DFT results

Crystal; Symmetry; Case; Method; Remark; Computed band gap [eV]; expt.
V4CuO11; Cm, monoclinic; -; hybrid DFT (HSE06); -; 2.48; -
BaEu4Ca; P4/mmm; -; PBEsol+U; -; 0.00; -
Ti3Zr2Pb4BaO15; Pm, monoclinic; -; DFT (r2SCAN); -; 2.61; -
antiperovskite Sr3GeO; Pnma, orthorhombic; -; hybrid DFT (HSE06); -; 0.86; -
SnY2CaO6; R3, rhombohedral; -; hybrid DFT (HSE06); -; 5.33; -
dehydroxylated pyrophyllite (Al2Si4O11); -; under biaxial strain of +0.75% in the (001) plane; HSE06+D3(BJ); -; 6.14; -
perovskite RhPrO3; -; -; hybrid DFT (HSE06); 4f levels left out; 2.21; -
molybdenum diarsenide; P63/mmc, hexagonal; -; sX-LDA; -; 0.00; MoAs2 (C2/m): band gap 0 eV (a metal, no gap)
lithium tungsten oxide-IV; C2/c, monoclinic; -; hybrid DFT (HSE06); -; 5.26; Li2WO4 (R-3): optical gap 4.1 eV (direct allowed Tauc fit, UV-Vis Kubelka-Munk Tauc plot)
YCrS3; Pnma; -; hybrid DFT (HSE06); -; 1.34; -
Al2RhRu; Fm-3m, cubic; -; hybrid DFT (HSE06); -; 0.00; -
ordered Y2Te2.5Se0.5; C2/m, monoclinic; -; hybrid DFT (HSE06); -; 0.24; -
BaAl4SnTe8; C2; -; hybrid DFT (HSE06); -; 2.21; -
Fe2CaSr4O6S2; P-4m2, tetragonal; -; hybrid DFT (HSE06); -; 3.70; -
Ru6NiV5; Immm, orthorhombic; -; DFT (r2SCAN); -; 0.00; -
PaInCd2O6; R3, rhombohedral; -; hybrid DFT (HSE06); -; 3.54; -